{"formula": "Ti8AgAuIn6", "sg": "I4/mmm", "xc": "DFT (PBEsol)", "cell volume [Å³]": 571.4, "number of formula units Z": 2}
{"formula": "ZrTiS2Se2", "sg": "P3m1", "xc": "PBE+D3(BJ)", "unit cell volume [Å³]": 126.6, "number of atoms in the cell": 6}
{"formula": "Sc₂Mo₄Co₃C₃ (scandium molybdenum cobalt carbide)", "sg": "No. 15", "xc": "r2SCAN meta-GGA", "volume of the conventional unit cell [Å³]": 628.3, "number of atoms in the cell": 48}
{"formula": "TiNi₄Ga intermetallic", "sg": "No. 65", "xc": "HSEsol", "conventional cell volume [Å³]": 144.5, "number of formula units Z": 2, "volume per atom [Å³]": 12.04}
{"formula": "GaAl₃N₄ (gallium aluminum nitride)", "sg": "No. 6", "xc": "DFT (PBEsol)", "unit-cell volume (8 atoms) [Å³]": 85.51, "volume per atom [Å³]": 10.69}
{"formula": "MgZn₂O₃ (magnesium zinc oxide)", "sg": "No. 139", "xc": "r2SCAN meta-GGA", "cell volume V (Z = 2) [Å³]": 115.3}
{"formula": "TiPd₃Si₃Ge", "sg": "No. 6", "xc": "DFT (PBEsol)", "unit cell volume [Å³]": 118.9, "number of formula units Z": 1}
{"formula": "B₁₂SiC", "sg": "No. 160", "xc": "vdW-DF-C09", "unit cell volume (hexagonal axes, Z = 3) [Å³]": 340.8, "volume per atom [Å³]": 8.113}
{"formula": "AuIn₂SnBi intermetallic", "sg": "No. 156", "xc": "DFT-LDA", "cell volume V [Å³]": 131.2, "number of formula units Z": 1}
{"formula": "eta-AuSn₄", "sg": "No. 68", "xc": "HISS", "cell volume V (Z = 4) [Å³]": 500.8}
{"formula": "SrIrSn intermetallic", "sg": "No. 129", "xc": "r2SCAN meta-GGA", "unit-cell volume (Z = 2) [Å³]": 153.8}
{"formula": "Al2TeO6", "sg": "P42/mnm", "xc": "HSE06 hybrid DFT", "volume of the unit cell (Z = 2) [Å³]": 172.3, "volume per atom [Å³]": 9.570}
{"formula": "SrH₂ (strontium hydride)", "sg": "No. 225", "xc": "PET-OMat-S (machine-learned potential)", "unit cell volume (12 atoms) [Å³]": 202.6}
{"formula": "SiO₂", "sg": "No. 4", "xc": "BKS (force field)", "cell volume [Å³]": 177.7, "number of atoms in the cell": 12}
{"formula": "Pb2ZrSnO6", "sg": "P4/mmm", "xc": "DFT (PBE)", "unit cell volume [Å³]": 143.7, "number of atoms in the cell": 10}
{"formula": "GeSe₂", "sg": "No. 152", "xc": "HSE06 hybrid DFT", "cell volume V [Å³]": 247.6, "number of atoms in the cell": 9}
{"formula": "LiMgLa₂Ru₂Si₄", "sg": "No. 21", "xc": "DFT (PBEsol)", "volume of the conventional unit cell (20 atoms) [Å³]": 358.4}
{"formula": "Cd₄Hg₂Se₅Te", "sg": "No. 8", "xc": "PET-MAD-S 1.6 (machine-learned potential)", "unit-cell volume (24 atoms) [Å³]": 722.8}
{"formula": "GdTiNbO₆ (gadolinium titanium niobium oxide)", "sg": "No. 33", "xc": "r2SCAN meta-GGA", "cell volume (36 atoms) [Å³]": 429.1, "volume per atom [Å³]": 11.92}
{"formula": "Pb2SnTiO6", "sg": "P4/mmm", "xc": "DFT (PBE)", "volume of the conventional unit cell [Å³]": 132.3, "number of formula units Z": 1}
{"formula": "MgBe₃Se₄ (magnesium beryllium selenide)", "sg": "No. 215", "xc": "rSCAN", "volume of the conventional unit cell [Å³]": 154.3, "number of atoms in the cell": 8}
{"formula": "Fr5AgPoO2", "sg": "P4/mmm", "xc": "r2SCAN+rVV10", "unit cell volume [Å³]": 367.6, "number of atoms in the cell": 9}
{"formula": "PdReCl₆ (palladium rhenium chloride)", "sg": "No. 12", "xc": "r2SCAN+rVV10", "cell volume V [Å³]": 379.5, "number of atoms in the cell": 16}
{"formula": "BaSrZnAs₂ (barium strontium zinc arsenide)", "sg": "No. 36", "xc": "r2SCAN+rVV10", "volume of the conventional unit cell (Z = 4) [Å³]": 567.6, "volume per atom [Å³]": 28.38}